DFT results

compound & theory & remark & result \\
\hline
InxAl1−xAs (x = 0.0625)/In0.5625Al0.4375As0.375P0.625 (substrate: GaAs(110)) & HSE06 + spin-orbit coupling & - & VBM of In0.0625Al0.9375As relative to In0.5625Al0.4375As0.375P0.625 -0.117 eV; computed energy gap of In0.0625Al0.9375As 1.897 eV; computed energy gap of In0.5625Al0.4375As0.375P0.625 1.736 eV \\
β-(AlxGa1−x)2O3 (x = 0.125)/β-AlInxGa1−xO3 (x = 0.25) (substrate: β-AlIn0.25Ga0.75O3(001)) & a dielectric-dependent hybrid + spin-orbit coupling & this method failed a lab check: barrier for holes & VBM of β-Al0.25Ga1.75O3 relative to β-AlIn0.25Ga0.75O3 0.144 eV \\
In0.1875Al0.625Ga0.1875N/AlxGa1−xN (x = 0.5625) (substrate: GaN(0001)) & HSE06 + spin-orbit coupling & this method failed a lab check: barrier for holes & VBM of In0.1875Al0.625Ga0.1875N relative to Al0.5625Ga0.4375N 0.057 eV \\
β-(AlxGa1−x)2O3 (x = 0.625)/β-(InxGa1−x)2O3 (x = 0.125) (substrate: β-Ga2O3(010)) & a dielectric-dependent hybrid + spin-orbit coupling & this method failed a lab check: barrier for holes & VBM of β-Al1.25Ga0.75O3 relative to β-In0.25Ga1.75O3 -0.0318 eV \\
Al0.9375Ga0.0625As0.375Sb0.625/AlxGa1−xSb (x = 0.625) (substrate: In0.9375Al0.0625As(001)) & HSE06 + spin-orbit coupling & - & VBM of Al0.9375Ga0.0625As0.375Sb0.625 relative to Al0.625Ga0.375Sb -0.350 eV; computed energy gap of Al0.9375Ga0.0625As0.375Sb0.625 1.372 eV; computed energy gap of Al0.625Ga0.375Sb 1.238 eV \\
InxAl1−xN (x = 0.0625)/AlxGa1−xN (x = 0.75) (substrate: GaN(0001)) & HSE06 + spin-orbit coupling & this method failed a lab check: barrier for holes & VBM of In0.0625Al0.9375N relative to Al0.75Ga0.25N -0.120 eV \\
LaAlO3/AgTaxSb1−xO3 (x = 0.5) (substrate: LSAT(001)) & a dielectric-dependent hybrid + spin-orbit coupling & - & VBM of LaAlO3 relative to AgTa0.5Sb0.5O3 -0.383 eV; computed energy gap of LaAlO3 5.449 eV; computed energy gap of AgTa0.5Sb0.5O3 3.774 eV \\
GaAs1−xPx (x = 0.0625)/Ge1−xSnx (x = 0.0625) (substrate: Ge(110)) & HSE06 + spin-orbit coupling & - & VBM of GaAs0.9375P0.0625 relative to Ge0.9375Sn0.0625 -0.746 eV; computed energy gap of GaAs0.9375P0.0625 1.35 eV; computed energy gap of Ge0.9375Sn0.0625 0.482 eV \\
β-(InxGa1−x)2O3 (x = 0.125)/β-(AlxGa1−x)2O3 (x = 0.125) (substrate: β-Al0.25Ga1.75O3(001)) & a dielectric-dependent hybrid + spin-orbit coupling & this method failed a lab check: barrier for holes & VBM of β-In0.25Ga1.75O3 relative to β-Al0.25Ga1.75O3 0.004 eV \\
Ge/MgS1−xSex (x = 0.0625) (substrate: GaAs(110)) & HSE06 + spin-orbit coupling & - & VBM of Ge relative to MgS0.9375Se0.0625 3.148 eV; computed energy gap of Ge 0.711 eV; computed energy gap of MgS0.9375Se0.0625 4.340 eV \\
Ge/In0.25Al0.75P on Ge(110) & HSE06 + spin-orbit coupling & - & VBM of Ge relative to In0.25Al0.75P 1.485 eV; computed energy gap of Ge 0.716 eV; computed energy gap of In0.25Al0.75P 2.155 eV \\
In0.4375Ga0.5625As0.3125Sb0.6875/InxAl1−xSb (x = 0.5625) (substrate: InAs0.5625Sb0.4375(001)) & HSE06 + spin-orbit coupling & a layer has next to no gap & VBM of In0.4375Ga0.5625As0.3125Sb0.6875 relative to In0.5625Al0.4375Sb 0.124 eV; computed energy gap of In0.5625Al0.4375Sb 0.916 eV \\
In0.1875Al0.5625Ga0.25As0.9375Sb0.0625/Ge (substrate: Ge(110)) & HSE06 + spin-orbit coupling & - & VBM of In0.1875Al0.5625Ga0.25As0.9375Sb0.0625 relative to Ge -0.684 eV; computed energy gap of In0.1875Al0.5625Ga0.25As0.9375Sb0.0625 1.538 eV; computed energy gap of Ge 0.716 eV \\
InxGa1−xP (x = 0.75)/HgxZn1−xS (x = 0.3125) (substrate: Ge(110)) & HSE06 + spin-orbit coupling & - & VBM of In0.75Ga0.25P relative to Hg0.3125Zn0.6875S 0.773 eV; computed energy gap of In0.75Ga0.25P 1.621 eV; computed energy gap of Hg0.3125Zn0.6875S 1.912 eV \\
AlAs1−xSbx (x = 0.1875)/GaAs1−xSbx (x = 0.1875) (substrate: AlAs0.8125Sb0.1875(001)) & HSE06 + spin-orbit coupling & - & VBM of AlAs0.8125Sb0.1875 relative to GaAs0.8125Sb0.1875 -0.517 eV; computed energy gap of AlAs0.8125Sb0.1875 1.649 eV; computed energy gap of GaAs0.8125Sb0.1875 0.889 eV \\
β-AlGaO3/β-AlxIn1−xGaO3 (x = 0.75) (substrate: β-AlGaO3(−201)) & a dielectric-dependent hybrid + spin-orbit coupling & this method failed a lab check: barrier for holes & VBM of β-AlGaO3 relative to β-Al0.75In0.25GaO3 -0.315 eV \\